Calculated properties

With r2SCAN meta-GGA, we obtain for SrSc<sub>2</sub>SnO<sub>6</sub> in R32, No. 155 a volume of the unit cell (hexagonal axes) of 387.0 Å³ and a number of atoms in the cell of 30.

With CHGNet 0.3.0+D3(BJ) (machine-learned potential), we obtain for SrTiN<sub>2</sub> in P4/nmm, No. 129 a unit cell volume of 113.5 Å³, a number of atoms in the cell of 8 and a volume per atom of 14.19 Å³.